Calculated properties

TiVO$_{4}$ (titanium vanadium oxide) (#65) | SevenNet-0 (machine-learned potential) | unit cell volume (12 atoms): 126.2 Å³
BaAlSi (barium aluminum silicide) (#187) | DFT (r2SCAN) | unit cell volume (3 atoms): 83.67 Å³
rock-salt RbH (Fm-3m) | PET-OMat (a learned potential that was trained on PBE), at its own relaxed structure and not DFT's | unit cell volume: 221.5 Å³ | number of formula units Z: 4
monoclinic Cu$_{2}$GeS$_{3}$ | DFT-PBEsol | unit cell volume: 430.6 Å³ | number of atoms in the cell: 24 | volume per atom: 17.94 Å³
Al1 Bi1 Li1 Nb1 O6 (#6) | vdW-DF-cx | unit cell volume (Z = 1): 118.7 Å³
In$_{2}$V$_{2}$O$_{7}$ (indium vanadium oxide) (#62) | r2SCAN+U+rVV10 | unit cell volume: 475.2 Å³ | number of formula units Z: 4
HfTaAlC (hafnium tantalum aluminum carbide) (#164) | DFT-PBEsol | unit cell volume (Z = 2): 121.3 Å³ | volume per atom: 15.16 Å³
Co1 F16 Mg4 Ni1 Zn2 (#2) | DFT-PBEsol | unit cell volume (Z = 1): 269.2 Å³ | volume per atom: 11.22 Å³
L12 La$_{3}$In (#221) | PET-OMat-S (machine-learned potential) | unit cell volume: 130.6 Å³ | number of formula units Z: 1
GaAl4As5 (I-4) | DFT (r2SCAN) | unit cell volume: 457.2 Å³ | number of formula units Z: 2
Ba$_{3}$ZrTi$_{2}$O$_{9}$ (barium zirconium titanium oxide) (#25) | PET-OMat-S (machine-learned potential) | unit cell volume: 211.4 Å³ | number of formula units Z: 1 | volume per atom: 14.09 Å³
AlHf$_{2}$O$_{3}$ (aluminum hafnium oxide) (#63) | DFT (r2SCAN) | unit cell volume (Z = 24): 2169 Å³
NaBaP (sodium barium phosphide) (#189) | r2SCAN+rVV10 | unit cell volume: 252.5 Å³ | number of atoms in the cell: 9
H2 Li4 Te3 (#164) | r2SCAN+D4 | unit cell volume: 207.6 Å³ | number of formula units Z: 1 | volume per atom: 23.07 Å³
ScCuO$_{2}$ (scandium copper oxide) (#63) | SevenNet-0 (machine-learned potential) | unit cell volume (Z = 4): 208.7 Å³
KSbO3 (R-3) | DFT (r2SCAN) | unit cell volume (hexagonal axes): 462.0 Å³ | number of atoms in the cell: 30
Al5 As5 Ga1 P1 (#8) | DFT (r2SCAN) | unit cell volume: 538.3 Å³ | number of atoms in the cell: 24
SnGe (tin germanide) (#119) | GFN1-xTB (tight binding) | unit cell volume: 80.04 Å³ | number of formula units Z: 2
Co1 Ni4 Pd1 Pt2 Si4 (#38) | DFT (r2SCAN) | unit cell volume: 293.1 Å³ | number of formula units Z: 2 | volume per atom: 12.21 Å³
BeCdPb$_{2}$As$_{4}$ (beryllium cadmium lead arsenide) (#121) | DFT-PBEsol | unit cell volume: 415.3 Å³ | number of formula units Z: 2
BaZnO$_{2}$ (barium zinc oxide) (#152) | DFT (r2SCAN) | unit cell volume: 202.0 Å³ | number of formula units Z: 3
C$_{14}$H$_{32}$B$_{2}$CoO$_{18}$ (#2) | r2SCAN+rVV10 | unit cell volume (Z = 1): 566.8 Å³
Ca$_{3}$Mg$_{4}$Y$_{2}$ intermetallic (#164) | PET-OMAD-S (machine-learned potential) | unit cell volume: 264.3 Å³ | number of formula units Z: 1
Mg2IrCu (Fm-3m) | DFT (r2SCAN) | unit cell volume (16 atoms): 237.1 Å³
Cs2 H1 I1 (#127) | DFT (r2SCAN) | unit cell volume (8 atoms): 344.7 Å³ | volume per atom: 43.09 Å³
Sc$_{3}$Rh$_{4}$CoC$_{2}$ (scandium rhodium cobalt carbide) (#127) | DFT-PBE | unit cell volume (Z = 2): 267.0 Å³
Ti$_{2}$Mn intermetallic (#139) | DFT (r2SCAN) | unit cell volume: 88.38 Å³ | number of atoms in the cell: 6
Cd1 S4 Se2 Zn5 (#156) | DFT (LDA) | unit cell volume: 246.5 Å³ | number of atoms in the cell: 12
Cs2HfF6 (P-3m1) | hybrid DFT (HSE06) | unit cell volume (Z = 1): 184.9 Å³
cubic CdSe (#216) | DFT-PBE | unit cell volume (Z = 4): 238.6 Å³
HfSnO$_{4}$ (hafnium tin oxide) (#115) | DFT-PBE | unit cell volume (6 atoms): 70.03 Å³
CdZnSe$_{2}$ (cadmium zinc selenide) (#160) | DFT-PBE | unit cell volume (hexagonal axes): 318.8 Å³ | number of atoms in the cell: 12